Within HSE06, FeHPO3 in Pnma is found to have a calculated least direct gap of 4.31 eV and a density of 3.77 g/cm³.